Simulation summary

r2SCAN meta-GGA gives HfNb3 (Cmcm) a Hf 5d partial density of states at the Fermi level per eV per Hf atom of 1.01 and a Nb 4d partial density of states at the Fermi level per eV per Nb atom of 1.03.
r2SCAN+rVV10 predicts that C5H5BrCuIN2 (P21/c) has an energy separation ΔE to the next valence band of 0.00 eV.
r2SCAN meta-GGA gives rhombohedral LaNiCuAl (#160) a bandwidth of hyperbolic dispersion of 0.00 eV and a mean interband ε″ (800–2500 nm) of 32.
r2SCAN meta-GGA predicts that TaFeSi2 (Pbam) has a volume of 12.9 Å^3/atom.